First-principles data

[r2SCAN+U] BaCuCoF6 (C2): density-of-states mass of conduction electrons = 35 m₀, 300 K effective density of conduction-band states N_C = 5.3e+21 per cm³, CB1–CB2 separation within the CBM spin channel = 2.30 eV, hole DOS effective mass = 34 m₀, 300 K effective density of valence-band states N_V = 5e+21 per cm³, energy separation to the next valence band of the same spin = 0.07 eV